Calculated properties

delafossite copper scandium oxide (space group R-3m) | PBEsol | ΔEf -2.4 eV atom⁻¹
TiRh2Al5 (space group Cm) | r2SCAN | ΔEf -0.6 eV atom⁻¹